Calculated properties

Hf6ScGaN (P3m1)
functional: PET-OMat-S (machine-learned potential)
elastic constant C44: 50.34 GPa
Poisson's ratio (Hill average): 0.281
longitudinal speed of sound in a polycrystal: 4.026 km/s
transverse speed of sound in a polycrystal: 2.221 km/s
elastic Debye temperature: 273.8 K